Simulation summary

formula	symmetry	case	method	result
Na3OCl	Pm-3m	+1% biaxial strain in the (001) plane	r²SCAN	density 2.220 g/cm^3; average nearest-neighbour interatomic distance 2.422 Å; d_min(Na–first shell) 2.221 Å; first-shell Na bond distance (max.) 2.251 Å; lattice strain perpendicular to the (001) planes -0.328 %
Hf2GeN2I4	Amm2	-	r2SCAN+D4	magnetization M 0.0 μB/atom
Ga₂GeO₅	P1̄	-	r²SCAN	magnetization M 0.0 μB/atom
HfSi₂O₆	C2	-	PBE	calculated lowest direct band-gap energy E_dir 5.330 eV